[DFT (PBEsol)] O4 W1 Zr1 [Cmmm]: cell volume = 143.7 Å³, number of atoms in the cell = 12
[DFT (PBEsol)] zinc dioxide [Fm-3m]: cell volume = 116.2 Å³, number of formula units Z = 4
[r2SCAN meta-GGA] VNbO4 [Cmmm]: cell volume = 132.4 Å³, number of formula units Z = 2
[B3LYP] zinc-blende aluminium antimonide: cell volume = 243.3 Å³, number of atoms in the cell = 8
[optB88-vdW] Cu3 V1 Zr2 [R-3m]: cell volume (hexagonal axes) = 280.8 Å³, number of formula units Z = 3
[r2SCAN+rVV10] Co4 Cu1 Pd2 Te12 [C2]: cell volume = 859.9 Å³, number of formula units Z = 2
[optPBE-vdW] Al1 Mo2 W1 [P4/mmm]: cell volume = 63.11 Å³, number of formula units Z = 1, volume per atom = 15.78 Å³
[r2SCAN meta-GGA] Mg1 Te3 Zn2 [Imm2]: cell volume (12 atoms) = 363.2 Å³, volume per atom = 30.27 Å³
[PBE0] F2 O3 Ti2 [Immm]: cell volume (Z = 4) = 355.0 Å³
[SCAN] N2 Sc1 Y1 [P4/mmm]: cell volume (Z = 1) = 52.51 Å³
[MACE-MPA-0 (machine-learned potential)] K3 O4 Rb1 Se1 [R3m]: cell volume (hexagonal axes, Z = 3) = 686.0 Å³, volume per atom = 25.41 Å³
[DFT (PBEsol)] Sc2PdSb3 [P-4m2]: cell volume = 131.8 Å³, number of atoms in the cell = 6, volume per atom = 21.96 Å³
[r2SCAN meta-GGA] sulvanite-type copper tantalum sulfide: cell volume (Z = 1) = 165.2 Å³
[HSE06 hybrid DFT] ordered HfIn0.5Al0.5 [P4/mmm]: cell volume (4 atoms) = 80.40 Å³, volume per atom = 20.10 Å³
[r2SCAN meta-GGA] Cd1 K1 P1 [P6_3/mmc]: cell volume = 166.6 Å³, number of atoms in the cell = 6, volume per atom = 27.76 Å³
[PET-OMat-S (machine-learned potential)] Al1 In1 N2 [Pna2_1]: cell volume = 208.8 Å³, number of formula units Z = 4